DFT results

1. CuAl2-type Ta2Ni, +2% biaxial strain in the (100) plane: SevenNet-l3i5 (machine-learned potential) softest optical mode frequency at q = 0 (negative if unstable) 79.76 cm^-1
2. Bi2GeTe4 (R-3m), neutral Te vacancy, Te-rich: r2SCAN+rVV10 defect formation enthalpy ΔH_f 1.65 eV
3. Y3C5 (P4/mmm): DFT-r2SCAN volume-normalized absorption cross section of a small nanosphere in water (400–700 nm) 28 μm²/μm³, volume-normalized absorption cross section of a small nanosphere in water (700–1350 nm) 8.0 μm²/μm³
4. Rb3La3UTe8 (R-3m): r2SCAN+rVV10 magnetic moment per atom 0.13 μ_B/atom
5. La2MgCu4Si3 (P-4m2): DFT-r2SCAN n(Si 3p) per atom summed over filled states 3.4, centre of gravity of the occupied Si 3p states with respect to the Fermi energy -2.80 eV
6. Mn3Ni (P-4m2), on the lattice of Mn3Rh: PBEsol+DMFT long-time d-shell moment in the paramagnet (maximum over sites) 2.483 Bohr magnetons, largest instantaneous d-shell magnetic moment 3.008 Bohr magnetons
7. In2GaS4 (Fd-3m): DFT-r2SCAN density 4.57 g cm⁻³, E_compound − E_competing phases 105 meV/atom, cohesive energy E_c 3.45 eV/atom, electronic DOS g(E_F) 0.26 per eV per atom
8. yttrium dititanate (C2/m): DFT-r2SCAN ⟨q_Bader⟩(Y) 2.27 e, ⟨q_Bader⟩(Ti) 2.29 e, ⟨q_Bader⟩(O) -1.30 e